{"formula": "Nb2Sn", "sg": "Cmmm, no. 65", "xc": "r²SCAN", "cell volume V (12 atoms) [Å³]": 228.3, "volume per atom [Å³]": 19.03}
{"formula": "h-MgO", "sg": "P63/mmc", "xc": "LDA", "cell volume V (4 atoms) [Å³]": 43.53}
{"formula": "BaBi2O4", "sg": "C2/m, no. 12", "xc": "r²SCAN", "cell volume V (Z = 4) [Å³]": 603.4}
{"formula": "Sr6Si2SO", "sg": "C2/m", "xc": "PBEsol", "cell volume V (Z = 2) [Å³]": 575.2}
{"formula": "PbAl2HfO6", "sg": "Imm2, no. 44", "xc": "MACE-MPA-0+D3(BJ) (machine-learned potential)", "cell volume V [Å³]": 214.7, "number of formula units Z": 2}
{"formula": "InAsS3", "sg": "Pnma", "xc": "r2SCAN+rVV10", "cell volume V [Å³]": 460.6, "number of formula units Z": 4}
{"formula": "TiCu", "sg": "P3m1, no. 156", "xc": "PBEsol", "cell volume V (10 atoms) [Å³]": 139.3, "volume per atom [Å³]": 13.93}
{"formula": "wurtz-kesterite Li2ZnSnSe4", "xc": "r²SCAN", "cell volume V [Å³]": 398.2, "number of atoms in the cell": 16, "volume per atom [Å³]": 24.89}
{"formula": "RbHf7Nb2N10", "sg": "P-6m2, no. 187", "xc": "r²SCAN", "cell volume V [Å³]": 242.2, "number of formula units Z": 1}
{"formula": "RbAgS", "sg": "P63/mmc, no. 194", "xc": "PBEsol+D3(BJ)", "cell volume V [Å³]": 149.5, "number of formula units Z": 2}
{"formula": "HfIr3Ge4", "sg": "Pm, no. 6", "xc": "r²SCAN", "cell volume V [Å³]": 133.1, "number of formula units Z": 1}
{"formula": "MoSTe", "sg": "P-3m1, no. 164", "xc": "PBE+D3(BJ)", "cell volume V [Å³]": 122.8, "number of atoms in the cell": 6, "volume per atom [Å³]": 20.47}